Calculated properties

compound & symmetry & theory & remark & cell volume V [Å³] & number of atoms in the cell \\
\hline
tetragonal ordered Co$_2$Ge$_{0.5}$Si$_{0.5}$ & #123 & HSE06 & doubtful & 80.32 & 6 \\